Simulation summary

When Mg2CdMoO6 (R3) (gap: HSE06, wavelength: 589, thickness: 500) is calculated with r2SCAN with independent particles and HSE06's gap, where absorption reaches 1 per μm (remark: by direct transitions alone, 0.11 eV above the indirect gap), the threshold energy hν for an absorption coefficient of 1 per micron is 3.58 eV. We ran r2SCAN with independent particles and HSE06's gap, where absorption reaches 1 per μm on Cs2CdTiSe4 (C2/c) (remark: 0.30 eV above the gap) and found that its threshold energy hν for an absorption coefficient of 1 per micron is 2.63 eV.